Simulation summary

According to DFT (r2SCAN), cerium nickel borocarbide (I4/mmm, no. 139) has a quadrupole coupling size (B) of 1.09 MHz, a highest NQR line (B) of 0.543 MHz, a field gradient Vzz (C) of -1.70 ×10²¹ V/m² and a field gradient's asymmetry (C) of 0.00.
At the DFT (r2SCAN) level, Cu<sub>2</sub>SrBaAs<sub>2</sub> (P-3m1, no. 164) shows a quadrupole coupling size (Sr) of 12.2 MHz, a highest NQR line (Sr) of 2.04 MHz, a field gradient Vzz (Cu) of 10.9 ×10²¹ V/m², a field gradient's asymmetry (Cu) of 0.00, a quadrupole coupling size (Cu) of 57.9 MHz and a highest NQR line (Cu) of 28.9 MHz.
At the DFT (r2SCAN) level, Zr2Pt9Al (P4/mmm) shows a quadrupole coupling size (Al) of 0.274 MHz and a highest NQR line (Al) of 0.082 MHz.
At the DFT (r2SCAN) level, SnInCu (C2/m, no. 12) shows a quadrupole coupling size (In) of 167 MHz, a highest NQR line (In) of 27.8 MHz, a field gradient Vzz (Sn) of -10.1 ×10²¹ V/m² and a field gradient's asymmetry (Sn) of 0.31.
At the r2SCAN+U level, SrHfVO5 (C2/c, No. 15) shows a quadrupole coupling size (Hf) of 3006 MHz, a highest NQR line (Hf) of 644 MHz, a field gradient Vzz (V) of -4.81 ×10²¹ V/m², a field gradient's asymmetry (V) of 0.03, a quadrupole coupling size (V) of 6.04 MHz and a highest NQR line (V) of 1.29 MHz.
According to DFT (r2SCAN), Rh<sub>2</sub>CoRb<sub>2</sub>S<sub>4</sub> (Fmmm, no. 69) has a quadrupole coupling size (Co) of 51.7 MHz, a highest NQR line (Co) of 11.0 MHz, a field gradient Vzz (Rh) of -4.58 ×10²¹ V/m², a field gradient's asymmetry (Rh) of 0.75, a field gradient Vzz (S) of -4.43 ×10²¹ V/m² and a field gradient's asymmetry (S) of 0.18.
According to DFT (r2SCAN), Mo<sub>2</sub>Ta<sub>6</sub>Ti (C2/m, no. 12) has a quadrupole coupling size (Mo) of 1.38 MHz and a highest NQR line (Mo) of 0.410 MHz.
At the DFT (r2SCAN) level, bismuth orthoborate (Pna2<sub>1</sub>, no. 33) shows a quadrupole coupling size (B) of 3.03 MHz and a highest NQR line (B) of 1.52 MHz.